DFT results

Compound & Symmetry & Functional & Cell volume (20 atoms) [Å³] \\
\hline
Na$_{4}$NpO$_{5}$ & I4/m & DFT-PBEsol & 260.0 \\